Simulation summary

Calculations on BiAl2Au8 (space group C2/m, No. 12) with DFT-r2SCAN yield a mean Bader charge on gold atoms of -0.58 e, a mean Bader charge on aluminum atoms of 2.00 e and a mean Bader charge on bismuth atoms of 0.62 e.
Calculations on C2H2ClN3 (space group Pca21) with r2SCAN+rVV10 yield a mean Bader charge on carbon atoms of 1.15 e, a mean Bader charge on hydrogen atoms of 0.36 e, a mean Bader charge on nitrogen atoms of -0.95 e and a mean Bader charge on chlorine atoms of -0.17 e.
Calculations on Y4Sb2PS (space group P2/m, No. 10) with r2SCAN+rVV10 yield a mean Bader charge on yttrium atoms of 1.76 e, a mean Bader charge on antimony atoms of -1.74 e, a mean Bader charge on phosphorus atoms of -1.99 e and a mean Bader charge on sulfur atoms of -1.59 e.
Calculations on InIrMg2 (space group P4/mmm, No. 123) with DFT-r2SCAN yield a mean Bader charge on magnesium atoms of 1.59 e, a mean Bader charge on iridium atoms of -2.39 e and a mean Bader charge on indium atoms of -0.78 e.
Calculations on In2BaAs2 (space group P2/m, No. 10) with r2SCAN+rVV10 yield a mean Bader charge on barium atoms of 1.34 e, a mean Bader charge on indium atoms of 0.53 e and a mean Bader charge on arsenic atoms of -1.19 e.
Calculations on MgLiNaO2 (space group P3m1, No. 156) with DFT-r2SCAN yield a mean Bader charge on sodium atoms of 0.85 e, a mean Bader charge on lithium atoms of 0.87 e, a mean Bader charge on magnesium atoms of 1.71 e and a mean Bader charge on oxygen atoms of -1.71 e.
With DFT-r2SCAN, we obtain for LaMgAg4Zn2 (space group R-3m) a mean Bader charge on lanthanum atoms of 1.55 e, a mean Bader charge on magnesium atoms of 1.56 e, a mean Bader charge on silver atoms of -0.80 e and a mean Bader charge on zinc atoms of 0.04 e.
Calculations on Ba3PdBi (space group P21/m) with r2SCAN+rVV10 yield a mean Bader charge on barium atoms of 1.11 e, a mean Bader charge on palladium atoms of -1.52 e and a mean Bader charge on bismuth atoms of -1.82 e.
With DFT-r2SCAN, we obtain for Ba6Ag2Al (space group Immm) a mean Bader charge on barium atoms of 0.84 e, a mean Bader charge on silver atoms of -1.36 e and a mean Bader charge on aluminum atoms of -2.04 e.
With DFT-r2SCAN, we obtain for HfSc4As5 (space group Immm, No. 71) a mean Bader charge on scandium atoms of 1.66 e, a mean Bader charge on hafnium atoms of 1.83 e and a mean Bader charge on arsenic atoms of -1.69 e.
With DFT-r2SCAN, we obtain for Hf5Ga2Bi (space group I4/mcm) a mean Bader charge on hafnium atoms of 0.95 e, a mean Bader charge on gallium atoms of -1.56 e and a mean Bader charge on bismuth atoms of -1.66 e.
With r2SCAN+rVV10, we obtain for CuK5As2 (space group P6_3/mmc, No. 194) a mean Bader charge on potassium atoms of 0.72 e, a mean Bader charge on copper atoms of -0.31 e and a mean Bader charge on arsenic atoms of -1.64 e.